DFT results

DFT (r2SCAN) run on tetragonal Ti2MnPt (space group No. 123) finished: hull distance = 21 meV/atom, atomization energy per atom = 5.18 eV/atom, DOS at EF = 0.60 per eV per atom, Sommerfeld parameter γ from the bare DOS at EF = 5.68 mJ/(mol K²), ρ = 10.06 g/cm³, energy of formation including the spin-orbit interaction = -0.605 eV/atom
DFT (r2SCAN) run on tetragonal TiNbZn (space group No. 129) finished: hull distance = 98 meV/atom, atomization energy per atom = 4.27 eV/atom, DOS at EF = 0.70 per eV per atom, Sommerfeld parameter γ from the bare DOS at EF = 4.95 mJ/(mol K²), ρ = 6.93 g/cm³